Calculations on K4RhIr3S8 [R-3m, rhombohedral] with DFT-r2SCAN yield an ab-plane effective electron mass of 0.46 mₑ and a conduction-band effective mass along c of 1.1 mₑ.
With DFT-r2SCAN, we obtain for Rb3Ca(AsO4)2 [C2/m, monoclinic] a m_e* at 3° from [101] of 1.9 mₑ, an electron effective mass along the b axis of 16 mₑ and a m_e* at 20° from [10−1] of 18 mₑ.